When CoBe2F6 (C2/c) is calculated with r2SCAN+U, the unit cell volume (Z = 4) is 404.3 Å³. When SrCaRh3O8 (R3m) is calculated with MACE-MPA-0 (machine-learned potential), the unit cell volume (hexagonal axes) is 534.4 Å³ and the number of formula units Z is 3. We ran DFT (r2SCAN) on orthorhombic NiGe and found that its unit cell volume (Z = 4) is 106.3 Å³. We ran DFT (r2SCAN) on PtY2Si (Amm2) and found that its unit cell volume (8 atoms) is 178.6 Å³ and its volume per atom is 22.33 Å³. We ran DFT (LDA) on HfTiB4 (P6/mmm) and found that its unit cell volume (6 atoms) is 52.96 Å³ and its volume per atom is 8.826 Å³. We ran hybrid DFT (HSE06) on stannite ZnCu2GeSe4 and found that its unit cell volume is 353.8 Å³, its number of atoms in the cell is 16 and its volume per atom is 22.11 Å³. We ran DFT (r2SCAN) on Sn3GaHf5 (P63/mcm) and found that its unit cell volume is 371.7 Å³, its number of formula units Z is 2 and its volume per atom is 20.65 Å³. When B2 CuY is calculated with DFT-PBEsol, the unit cell volume (Z = 1) is 39.36 Å³. When Ga2Tl2Se3Te (R3m) is calculated with PBE+D3(BJ), the unit cell volume (hexagonal axes) is 680.2 Å³ and the number of formula units Z is 3. We ran DFT (r2SCAN) on VOs (Pm-3m) and found that its unit cell volume is 27.26 Å³ and its number of formula units Z is 1. When MgBF4I (P42/mbc) is calculated with DFT (r2SCAN), the unit cell volume (Z = 8) is 969.4 Å³ and the volume per atom is 17.31 Å³. When LiGaRh4O8 (F-43m) is calculated with DFT (r2SCAN), the unit cell volume is 608.2 Å³ and the number of formula units Z is 4. When LiYPtSi (F-43m) is calculated with DFT (r2SCAN), the unit cell volume (16 atoms) is 266.3 Å³ and the volume per atom is 16.64 Å³. When FeMg2O4 (C2/c) is calculated with r2SCAN+U, the unit cell volume is 295.1 Å³, the number of atoms in the cell is 28 and the volume per atom is 10.54 Å³. We ran DFT-PBE on SnRuSrBaO6 (I-4) and found that its unit cell volume (20 atoms) is 273.6 Å³. We ran vdW-DF-cx on IrSnTlBr6 (R3) and found that its unit cell volume (hexagonal axes, 27 atoms) is 773.8 Å³. When SnK2F6 (P42/mnm) is calculated with DFT (r2SCAN), the unit cell volume (Z = 2) is 342.2 Å³. When beta-Li2SO4 is calculated with SevenNet-l3i5 (machine-learned potential), the unit cell volume (28 atoms) is 345.3 Å³. We ran DFT-PBEsol on SnHfSi2O8 (I-4m2) and found that its unit cell volume (Z = 2) is 257.6 Å³. We ran r2SCAN+rVV10 on BaSbO2I (Cmcm) and found that its unit cell volume (Z = 4) is 483.2 Å³. When Cu2RhMg3 (P-3m1) is calculated with AM05, the unit cell volume (Z = 1) is 88.99 Å³. When Al4In3As7 (R3m) is calculated with PET-OMat-S (machine-learned potential), the unit cell volume (hexagonal axes) is 1093 Å³ and the number of atoms in the cell is 42. When TaCoNiTi (F-43m) is calculated with MS2 (remark: doubtful: the cells may be in different spin or electronic states, so their differences needn't come from the stated change), the unit cell volume (16 atoms) is 222.3 Å³ and the volume per atom is 13.89 Å³. When MgLi2TeBr2 (Cmc21) is calculated with r2SCAN+rVV10, the unit cell volume (24 atoms) is 670.6 Å³.